First-principles data

Q: What does r²SCAN give for F on O's site next to Si on Hf's site in HfO2 in Pca21?
A: The pair binding energy (positive if bound) for (F_O-Si_Hf)¹⁺ from F_O¹⁺ + Si_Hf⁰ is 0.70 eV and the pair binding energy (positive if bound) for (F_O-Si_Hf)¹⁻ from F_O¹⁺ + Si_Hf²⁻ is 0.71 eV.